crystal	space group	case	theory	remark	result	experimental value
Ru₄CuAl₅	P4/mmm	-	r2SCAN meta-GGA	-	lattice constant a 3.010 Å; lattice constant c 14.58 Å; density 7.574 g/cm³; mean distance to the nearest neighbour 2.557 Å	-
RhPd₂PtGa₂	Pmc2₁	-	r2SCAN meta-GGA	-	states at the Fermi level 0.38 per eV per atom	-
Na₂VS₂F	C2/m	strained +3.38% in shear between [010] and [100]	HSE06 hybrid DFT	doubtful	computed band gap 1.63 eV	-
C₁₃H₁₀CuN₂O₆	P1̄	-	r2SCAN+rVV10	-	formation energy -0.38 eV per atom	-
FePt₅Cu₂	I4/mmm	-	r2SCAN meta-GGA	-	interband ε2 (0.5 eV) 97; interband ε2 (0.75 eV) 78; interband ε2 (1 eV) 75; interband ε2 (1.25 eV) 54; interband ε2 (1.5 eV) 43; interband ε2 (2 eV) 30	-
RhCu₆Zn	P6̄m2	-	r2SCAN meta-GGA	-	field gradient Vzz (Rh) 1.74 ×10²¹ V/m²; field gradient's asymmetry (Rh) 0.00; field gradient Vzz (Zn) 0.63 ×10²¹ V/m²; field gradient's asymmetry (Zn) 0.00; quadrupole coupling size (Zn) 1.86 MHz; highest NQR line (Zn) 0.558 MHz	-
Mn₂PdAl₃	P4/mmm	-	r2SCAN meta-GGA	-	log moment slope with log volume 1.47; hydrostatic bulk modulus 102 GPa	-
PtTa₂Te₆	C2/m	P = 2 GPa	HSE06+D3(BJ)	-	computed band gap 0.00 eV	-
NpSe₂I₂	C2/m	-	HSE06 hybrid DFT	-	computed band gap 1.62 eV	-
RhAsSe	P2₁3	P = 20 GPa	r2SCAN meta-GGA	-	lattice constant a 5.760 Å; density 8.927 g/cm³; mean distance to the nearest neighbour 2.372 Å; shortest distance from Rh to its first shell of neighbours 2.380 Å; longest distance from Rh to its first shell of neighbours 2.420 Å; change in volume -10.16 %	RhAsSe (pyrite type, Pa-3) at ambient pressure: density = 8.16 g/cm³ (298 K, X-ray density)
CuAl on AlGaN2(000-1)	-	-	r2SCAN with HSE06 band edges	this method failed its lab check	electron barrier 2.24 eV; hole barrier 1.94 eV	-
C14H17BF2N4	P-1	-	r2SCAN+rVV10	-	field gradient Vzz (B) -0.33 ×10²¹ V/m²; field gradient's asymmetry (B) 0.78; quadrupole coupling size (B) 0.319 MHz; highest NQR line (B) 0.175 MHz	-
KLuS₂(101̄4) surface	R3̄m	top layer S, then KLu, from the bulk band edges	HSE06 hybrid DFT	-	surface electron affinity 1.98 eV	-
La2As	I4/mmm	-	r2SCAN+rVV10	-	magnetisation 0.10 T; spin polarisation at Fermi level -4 %	-
Cd₂(SO₄)(OH)₂	C2/c	-	r2SCAN shifted to the HSE06 gap	-	onset of direct absorption at 1 per μm 5.35 eV; computed onset above band gap 0.78 eV; onset of direct absorption at 10 per μm 6.45 eV; direct absorption at 589 nm 0.00 per μm; efficiency of an ideal solar cell 0.5 μm thick by direct absorption 0.0 %	-
Y₄Ru₂Pt	R3̄m	-	r2SCAN meta-GGA	-	shear modulus 33.3 GPa; Young's modulus 89.3 GPa; Poisson ratio 0.34; density 7.95 g/cm³; hydrostatic bulk modulus 94.6 GPa; universal anisotropy index 1.5	-
Sr₂Mg₄InGe₃	P4̄m2	-	r2SCAN meta-GGA	-	mean interband ε2 from 800 to 2500 nm 11	-
K₂CaInSb₂	Ibam	-	r2SCAN+rVV10	-	interband ε2 (0.5 eV) 1.9; interband ε2 (0.75 eV) 0.89; interband ε2 (1 eV) 3.7; interband ε2 (1.25 eV) 7.7; interband ε2 (1.5 eV) 5.9; interband ε2 (2 eV) 8.3	-
NaSe	R3m	-	vdW-DF2	doubtful: the gap is so narrow that the bands may be crossed or inverted	computed band gap 0.14 eV	-
TaMoRh6	P4/mmm	-	r2SCAN meta-GGA	-	nearest neighbours (Rh–Rh) 2.68 Å; nearest neighbours (Mo–Rh) 2.70 Å; nearest neighbours (Ta–Rh) 2.72 Å	-
1T'-TaTe₂	C2/m	-	r2SCAN+rVV10	-	net magnetic moment 0.00 μB per atom	-
K₂MgNpSe₄	P2/m	-	r2SCAN+rVV10	-	largest spin moment within a sphere 3.05 μB	-
NaLuSe₂	R3̄m	-	DFT (PBEsol)	-	computed band gap 1.71 eV	-
CuTaS₃	Pnma	-	r2SCAN + SOC	The undoped crystal's own electrons and holes change the coefficient by 10 μV/K or more up to 10¹⁹ per cm³ at 600 K and up to 10²⁰ at 900 K, and the second set's often at heavier doping and lower temperature too. Those values, of which some even have their sign reversed, hang on the gap, and on giving electrons and holes the same relaxation time. r2SCAN usually makes a gap too narrow	undoped conductivity over relaxation time (a, 300 K) 4.5e-05 ×10¹⁸ per Ω m s; undoped conductivity over relaxation time (a, 600 K) 0.032 ×10¹⁸ per Ω m s; undoped conductivity over relaxation time (a, 900 K) 0.30 ×10¹⁸ per Ω m s; undoped conductivity over relaxation time (b, 300 K) 5.4e-05 ×10¹⁸ per Ω m s; undoped conductivity over relaxation time (b, 600 K) 0.062 ×10¹⁸ per Ω m s; undoped conductivity over relaxation time (b, 900 K) 0.82 ×10¹⁸ per Ω m s	-
ZrNbNi	P2₁/m	-	r2SCAN meta-GGA	-	unscreened plasma energy of free electrons 4.27 eV; least unscreened plasma energy over polarisations 2.74 eV; lowest plasmon 15.51 eV; plasmonic quality −ε1/ε2 at 633 nm 0.25; sunlight absorbed by an opaque piece 36 %; daylight through a 10 nm film 19 %	-
SnB₂O₃F₂	P31m	-	HSE06 hybrid DFT	-	electronic permittivity 3.17; refractive index 1.78; birefringence 0.031; reflectance below the gap 0.079; electronic polarisability 8.44 Å³ per formula unit	-
half-Heusler ZrPdSn	-	-	r2SCAN meta-GGA	-	electrons per atom (filled shells, Zr 4d) 2.9; band centre from the valence band top (filled shells, Zr 4d) -2.04 eV; electrons per atom (filled shells, Pd 4d) 9.2; band centre from the valence band top (filled shells, Pd 4d) -3.88 eV; electrons per atom (filled shells, Sn 5s) 1.4; band centre from the valence band top (filled shells, Sn 5s) -7.55 eV	-
KNa3F4	Cmmm	-	r2SCAN meta-GGA	-	electrons per atom (filled shells, K 3p) 6.0; band centre from the valence band top (filled shells, K 3p) -9.39 eV; electrons per atom (filled shells, F 2p) 5.8; band centre from the valence band top (filled shells, F 2p) -0.60 eV	-
Sr4SeS3	P4/mmm	-	r2SCAN+rVV10	-	field gradient Vzz (Se) 1.25 ×10²¹ V/m²; field gradient's asymmetry (Se) 0.00	-
La₄PrN₅	Immm	-	HSE06 hybrid DFT	4f levels left out	computed band gap 0.77 eV	-
Nb₅WMn₄	P4/mmm	-	r2SCAN meta-GGA	-	states at the Fermi level per eV per atom of its element (Nb 4d) 0.27; states at the Fermi level per eV per atom of its element (W 5d) 1.23; states at the Fermi level per eV per atom of its element (Mn 3d) 0.52	-
amorphous Al₀.₇Ba₀.₃O₀.₈₂N₀.₃₅/GaN	-	-	dielectric-dependent PBE0	a learned potential made the glass	computed insulator gap 4.26 eV	-